* Ga3Au2PdMg3 (space group P-62m): r2SCAN reflectivity at 450 nm 62 %, reflectivity at 550 nm 54 %, reflectivity at 633 nm 72 %, reflectivity at 650 nm 74 %
* Be2Y2CaP4ON10 (space group P4bm): r2SCAN ρ 4.00 g cm⁻³, energy relative to competing phases 55 meV per atom, cohesive energy per atom 5.51 eV per atom
* AgYLaSr (space group P4mm), same cell size and shape as CaLaYAg: PBEsol ⟨dNN⟩ 3.199 Å, ⟨dNN⟩ (Sr site, 13-fold coordination) 3.604 Å
* CsTlSnS3 (space group P-1): r2SCAN + SOC r2SCAN Eg w/ SOC 2.19 eV